First-principles data

With r2SCAN, we obtain for CuNiZr4 (space group No. 97) a V_zz(Zr) of -7.33 ×10²¹ V/m², an EFG asymmetry parameter η at the Zr site of 0.27, an abs(C_Q) for Zr of 31.2 MHz, a frequency of the uppermost Zr NQR line of 9.22 MHz, a V_zz(Ni) of 0.30 ×10²¹ V/m² and an EFG asymmetry parameter η at the Ni site of 0.00.